Ce2NiCrS5 (space group Cmc21) by HSE06 → calculated gap of one spin 1.07 eV
La4AgGa3 (space group P4/mmm) by r²SCAN → calculated band gap 0.00 eV
Pmc21 AlInN2(010) [wurtzite (10-10)] on R-3m AgInO2(11-20) by r2SCAN+rVV10 → work of separation 2.31 J/m², shortest distance across 2.09 Å, interface dipole 0.704 eV
Li₂Cu₂UTe₄ (space group #12) by r2SCAN+rVV10 → band centre from the Fermi level (filled shells, Te 5s) -11.52 eV, electrons per atom (filled shells, Te 5p) 4.6, band centre from the Fermi level (filled shells, Te 5p) -3.10 eV
B₂AsP (space group #115), H interstitial defect, under the most favorable growth conditions for the defect by r2SCAN with HSE06 band edges → formation energy with Fermi level in mid gap 3.00 eV
K2LiGaF6 (space group Fm-3m) by r²SCAN → lowest optical phonon at the zone centre (negative if imaginary) 103.2 cm⁻¹, mean electronic relative permittivity 2.104, long-wavelength refractive index (mean over directions) 1.450, birefringence (extraordinary less ordinary index) 0.000
Pb₅GeSn₄ (space group #119), under 4 GPa by r²SCAN → volume 34.1 Å³/atom
BeZnS₂ (space group #33), Sb at the Zn position, substitution level 1/8 by r2SCAN+D3(BJ) → net spin moment of the cell 1 μB, largest spin moment on one atom 0.327 μB
Ta2NbSe4S2 (space group P3m1) by r2SCAN+rVV10 → magnetic moment 0.26 μB/atom
LiV₄O₅F₇ (space group #1) by r2SCAN+U → shear modulus 55 GPa, Young's modulus 127 GPa
TaMnRh2 (space group I4/mmm) by r²SCAN → mean Bader basin volume (Ta) 13.2 Å³, mean Bader basin volume (Mn) 10.8 Å³, mean Bader basin volume (Rh) 17.8 Å³
Ac₂BiHO (space group #119) by HSE06 → calculated least direct gap 0.18 eV, calculated band gap with spin-orbit coupling 0.00 eV
Cu4ZnCdO8 (space group F-43m) by LDA → density of states within about 0.4 eV of the Fermi level 0.742 states/eV per atom, spin polarisation near the Fermi level 3.96 %, largest spin moment on one atom 0.565 μB
Y3ScSb4 (space group Cmmm) by r2SCAN+rVV10 → shear modulus 41.0 GPa, Young's modulus 102 GPa, Poisson ratio 0.25, density 5.82 g/cm³, hydrostatic bulk modulus 67.0 GPa, universal anisotropy index 1.1
AgBiO₂ (space group #12) by r²SCAN → volume 18.5 Å³/atom
Cs₄RbCuSb₂ (space group #166) by r2SCAN+rVV10 → electron mass (in the ab plane) 0.25 m_e, electron mass (along c) 0.22 m_e
Bi₂Cu₂O₂TeSe (space group #99) by HSE06+SOC → undoped conductivity over relaxation time (600 K) 0.87 ×10¹⁸ per Ω m s, undoped conductivity over relaxation time (900 K) 3.2 ×10¹⁸ per Ω m s
YSc5In2 (space group Pbam) by r²SCAN → field gradient Vzz (Y) 1.04 ×10²¹ V/m², field gradient's asymmetry (Y) 0.28, field gradient Vzz (In) 1.73 ×10²¹ V/m², field gradient's asymmetry (In) 0.36, quadrupole coupling size (In) 32.3 MHz, highest NQR line (In) 5.33 MHz
alpha-WP₂ by r²SCAN → colour CIELAB (L*) 73, colour CIELAB (a*) -3, colour CIELAB (b*) 0.00, colour CIELAB (C*) 3
Imma silicon triboride (100) deposited on Fm3̄m lead telluride (100) by r2SCAN+rVV10 → work of separation 1.74 J/m², shortest distance across 2.25 Å, interface dipole 0.777 eV
AmBrCl (space group Pnma) by r2SCAN+rVV10 shifted to the HSE06 gap → calculated onset above band gap 0.15 eV, onset of direct absorption at 10 per μm 3.16 eV, direct absorption at 589 nm 0.00 per μm, efficiency of an ideal solar cell 0.5 μm thick by direct absorption 12.9 %
VW₂Ru₉ (space group #123) by r²SCAN → formation energy -0.04 eV/atom
Ca2YPaN4 (space group P2/m) by r²SCAN → energy above hull 11 meV/atom, cohesive energy 5.96 eV/atom, density 6.23 g/cm³, formation energy with spin-orbit coupling -1.749 eV/atom
LiMgAlF6 (space group P321), at 600 K by r²SCAN → median free path (heat carriers) 10 nm, median speed (heat carriers) 3.6 km/s, median lifetime (heat carriers) 2.4 ps